DFT results

Calculations on Tl2AgAsSe4 (P1) with r²SCAN+rVV10 yield a ΔHf of -0.25 eV/atom.

Measurements on Cu3N (Pm-3m) find a formation enthalpy of 17.8 kcal/mol (298 K). With OFR2, we obtain for Cu3N (Pm-3m) a ΔHf of 0.23 eV/atom.

With DFT (r2SCAN), we obtain for Ca3NpHf2N6 (C2/m, #12) a ΔHf of -1.70 eV/atom.

Calculations on Pb2AgCuS2F2 (P-4m2) with hybrid DFT (HSE06) (remark: doubtful: it includes the strain energy of another functional's geometry) yield a ΔHf of -1.08 eV/atom.

Calculations on Y2ReRu2 (Immm, #71) with DFT (r2SCAN) yield a ΔHf of -0.26 eV/atom.

With DFT (r2SCAN), we obtain for CaIrAl5 (P4/mmm) a ΔHf of -0.53 eV/atom.

Calculations on Gd2HgO4 (P-3m1, #164) with DFT (r2SCAN) yield a ΔHf of -2.81 eV/atom.

With MS1, we obtain for In2SnSi3O11 (P1, #1) (remark: doubtful: it includes the strain energy of another functional's geometry) a ΔHf of -2.14 eV/atom.

Calculations on Sr2ZnCd3Sn2Si2 (C2, #5) with SG4 yield a ΔHf of -0.28 eV/atom.

Calculations on Ni5S8 (F-43m, #216) with r²SCAN+rVV10 yield a ΔHf of -0.42 eV/atom.

As measured, Ni3S4 (Fd-3m) has a formation enthalpy of -301.2 kJ/mol, or -0.446 eV/atom (298 K). Calculations on Ni3S4 (Fd-3m) with B3LYP yield a ΔHf of -0.44 eV/atom.

Calculations on Mo5Ge3 (I4/mcm, #140) with DFT-PBEsol yield a ΔHf of -0.17 eV/atom.

Calculations on MnNb2Se4 (C2/m, #12) with DFT (r2SCAN) yield a ΔHf of -1.00 eV/atom.

Calculations on Ra5Hg3Sb (P2_1/c, #14) with r²SCAN+D4 yield a ΔHf of -0.61 eV/atom.

Calculations on Co4Ga (I4/m) with hybrid DFT (HSE06) (remark: doubtful: it includes the strain energy of another functional's geometry) yield a ΔHf of -0.16 eV/atom.

With r²SCAN+U, we obtain for GdMoO4F (P2_1/c, #14) a ΔHf of -2.96 eV/atom.